DFT results

Crystal; Space group; Theory; ΔHf [eV per atom]
monoclinic Cs₂NbCl₄F₂; C2/m; r²SCAN+rVV10; -2.50
monoclinic potassium erbium tungstate; C2/c; DFT-r2SCAN; -2.79
TiNiCu2; P4/nmm; MS1; -0.21
KLiPdF5; C2/c; DFT-r2SCAN; -2.34